First-principles data

Crystal; Symmetry; Method; Result
LaScTa2O8; P2; GGA-PBE; unit-cell volume (12 atoms) 157.7 Å³
Hg2PdCu3; P-3m1, trigonal; GGA-PBEsol; unit-cell volume (6 atoms) 88.07 Å³
Bi2Te2Se; C2/m, monoclinic; rVV10; "unit-cell volume 340.5 Å³; number of atoms in the cell 10"
C5H5NO3; Pnma; SevenNet-0+D3(BJ) (machine-learned potential); unit-cell volume (56 atoms) 537.1 Å³
SrGe3O6; P-31c, trigonal; r²SCAN; "unit-cell volume 257.0 Å³; number of atoms in the cell 20"
YAu2Si2; I4/mmm, tetragonal; DFT-LDA; unit-cell volume (10 atoms) 177.3 Å³
HgMg3S2Se2; Cmm2, orthorhombic; r2SCAN+D3(BJ); unit-cell volume (16 atoms) 395.6 Å³
Ca5Ag4Al; P4/mmm; PET-OMAD-S (machine-learned potential); unit-cell volume (10 atoms) 243.0 Å³
Ca4HgO5; I4/m, tetragonal; SevenNet-0 (machine-learned potential); "unit-cell volume 287.0 Å³; number of formula units Z 2"
Ag2Sn2C3; R3m, rhombohedral; SevenNet-l3i5 (machine-learned potential); "unit-cell volume (hexagonal axes) 335.3 Å³; number of atoms in the cell 21; volume per atom 15.96 Å³"
Cu2SiTe3; Cm, monoclinic; BEEF-vdW; unit-cell volume (Z = 2) 329.1 Å³
HgZnGeS4; I-4, tetragonal; r²SCAN; unit-cell volume (Z = 2) 313.9 Å³
Ni6Co2Cu3Al; Immm, orthorhombic; MACE-MPA-0 (machine-learned potential); "unit-cell volume 272.1 Å³; number of atoms in the cell 24"
TaWCSe2; P3m1, trigonal; BEEF-vdW; unit-cell volume (Z = 1) 89.40 Å³
Ir12CoRu2; I4/m, tetragonal; GGA-PBEsol; "unit-cell volume 412.3 Å³; number of atoms in the cell 30"
Cs2K2HgSb2; R-3m, rhombohedral; GGA-PBEsol; "unit-cell volume (hexagonal axes) 1020 Å³; number of formula units Z 3; volume per atom 48.56 Å³"
YLuO3; P-3m1, trigonal; PET-MAD-S 1.6 (machine-learned potential); "unit-cell volume 131.0 Å³; number of atoms in the cell 10"
Sr2N; R-3m, rhombohedral; GGA-PBEsol; "unit-cell volume (hexagonal axes) 257.2 Å³; number of atoms in the cell 9"
Cs2Cu2HfSe4; C222; r²SCAN; unit-cell volume (Z = 2) 517.7 Å³
Sn2STe; Cm; GGA-PBEsol; "unit-cell volume 217.0 Å³; number of formula units Z 2"
cristobalite-type BPO4; -; r²SCAN; unit-cell volume (Z = 2) 125.9 Å³
Cs2AuCl; Fm-3m, cubic; HSEsol; unit-cell volume (16 atoms) 578.1 Å³
Mg3HgSe2Te2; Amm2, orthorhombic; HSE; unit-cell volume (16 atoms) 486.4 Å³
Ba2Au; C2/m, monoclinic; r²SCAN; unit-cell volume (6 atoms) 252.1 Å³